Simulation summary

crystal & symmetry & method & result \\
\hline
Cs₂KYCl₆ & Fm-3m, no. 225 & r²SCAN+rVV10 & magnetic moment 0.0 μB per atom \\
KBaBi & P-62m, no. 189 & r²SCAN+rVV10 & formation energy -0.9 eV per atom \\